- RbKCeTaO5 (space group P4/nmm): r²SCAN ρ_calc 5.63 g cm⁻³, E_coh 6.00 eV atom⁻¹
- Li2PtGa (space group P42/mmc): r²SCAN ρ_calc 8.45 g cm⁻³, E_coh 3.60 eV atom⁻¹, total density of states (TDOS) at E_F 0.274 per eV per atom